monoclinic SnOHBr (C2/m, no. 12)
functional: r2SCAN+rVV10
unit cell volume: 293.8 Å³
number of atoms in the cell: 16

CuScBiCrO6 (Cm)
functional: r²SCAN
unit-cell volume (Z = 2): 228.6 Å³